Crystal & Space group & Functional & Volume per atom [A^3/atom] \\
\hline
MoTiS4 & #187 & rev-vdW-DF2 & 18 \\